{"formula": "orthorhombic LaPdBi", "sg": "Pmmn", "xc": "r2SCAN+rVV10", "total magnetic moment [μB/formula unit]": 0.00}
{"formula": "tetragonal HfVO4", "sg": "P-4m2", "xc": "PBEsol+U", "remark": "another spin order may be lower", "total magnetic moment [μB/formula unit]": 1.00}
{"formula": "monoclinic TlFe2Br8", "sg": "C2/m", "xc": "r2SCAN+U+rVV10", "total magnetic moment [μB/formula unit]": 0.00}
{"formula": "orthorhombic NiGe4", "sg": "Pmm2", "xc": "r2SCAN", "total magnetic moment [μB/formula unit]": 0.00}
{"formula": "triclinic C4H24Cl2N8NiO8S4", "sg": "P-1", "xc": "MGGAC", "remark": "another spin order may be lower", "total magnetic moment [μB/formula unit]": 1.99}
{"formula": "Fe4NiInGa", "sg": "Cm", "xc": "r2SCAN", "remark": "another spin order may be lower", "total magnetic moment [μB/formula unit]": 10.43}
{"formula": "tetragonal Fe2Co2BAs2", "sg": "I4/m", "xc": "r2SCAN", "total magnetic moment [μB/formula unit]": 0.00}
{"formula": "KCr2OF5", "sg": "P4/mmm", "xc": "r2SCAN+U", "total magnetic moment [μB/formula unit]": 0.00}
{"formula": "TiV2ZnC2", "sg": "P63/mmc", "xc": "r2SCAN", "total magnetic moment [μB/formula unit]": 0.00}
{"formula": "GdRh5Cd3B", "sg": "P2/m", "xc": "r2SCAN", "total magnetic moment [μB/formula unit]": 0.00}
{"formula": "Sc10Ga3Sb3", "sg": "P-62m", "xc": "r2SCAN", "remark": "the magnetic order is undecided", "total magnetic moment [μB/formula unit]": 0.76}
{"formula": "cubic CaMgCd2", "sg": "Fm-3m", "xc": "r2SCAN", "total magnetic moment [μB/formula unit]": 0.00}
{"formula": "monoclinic C14S4F8", "sg": "P2_1/c", "xc": "r2SCAN+D4", "total magnetic moment [μB/formula unit]": 0.00}
{"formula": "tetragonal ScMnBC", "sg": "P4mm", "xc": "rVV10", "remark": "another spin order may be lower", "total magnetic moment [μB/formula unit]": 1.14}
{"formula": "trigonal Cs2In4O7", "sg": "P-31m", "xc": "r2SCAN", "total magnetic moment [μB/formula unit]": 0.00}
{"formula": "Mn2VO4", "sg": "C2/m", "xc": "PBEsol", "remark": "not the ground state", "total magnetic moment [μB/formula unit]": 11.00}
{"formula": "PbS", "sg": "P21/c", "xc": "r2SCAN+rVV10", "total magnetic moment [μB/formula unit]": 0.00}
{"formula": "rhombohedral Ta4Nb2C5", "sg": "R-3m", "xc": "r2SCAN", "total magnetic moment [μB/formula unit]": 0.00}
{"formula": "tetragonal Ca3Ti2O7", "sg": "I4/mmm", "xc": "r2SCAN", "total magnetic moment [μB/formula unit]": 0.00}
{"formula": "orthorhombic Sc3Mn2IrSnGe2", "sg": "Amm2", "xc": "vdW-DF-cx", "remark": "another spin order may be lower", "total magnetic moment [μB/formula unit]": 6.43}
{"formula": "hexagonal CuIn2GeO6", "sg": "P-6m2", "xc": "r2SCAN", "remark": "another spin order may be lower", "total magnetic moment [μB/formula unit]": 1.22}
{"formula": "monoclinic Zr24P8H", "sg": "P2", "xc": "r2SCAN+rVV10", "total magnetic moment [μB/formula unit]": 0.00}
{"formula": "elpasolite K2NaFeF6", "xc": "r2SCAN", "total magnetic moment [μB/formula unit]": 0.00}
{"formula": "tetragonal Rh3CuNi4", "sg": "P4/mmm", "xc": "r2SCAN+SOC", "remark": "another spin order may be lower", "total magnetic moment [μB/formula unit]": 5.8}